First-principles data

CAM-B3LYP gives B₂PSb (space group R3m) (at 4 GPa) a calculated min. direct gap of 5.194 eV. r2SCAN+rVV10 predicts that F-43m GaAs(111)B on F-43m AlAs(111)A, fit 3 has a reversible work per unit area to separate the interface into two free surfaces of 2.27 J m-2 and a shortest interatomic distance across the interface of 2.45 Å. r2SCAN predicts that Au₃GeP₇ (space group P2₁/m) has a worst-axis ρ0λ of 232 ×10⁻¹⁶ Ω m². HSE06 gives cubic Rb₂KHoF₆ (remark: 4f levels left out) a calculated minimum direct band gap of 8.25 eV.